Task: estimate the DFT-r2SCAN result for Be2NiSiSe4 (I-4).
Answer: net magnetic moment μ 0.0 Bohr magnetons per atom

Q: What does DFT-HSE06 give for orthorhombic CrCa3N3 (Cmcm, No. 63) (with the lattice vectors of Ca3TiN3)?
A: The net magnetic moment μ is 0.1 Bohr magnetons per atom.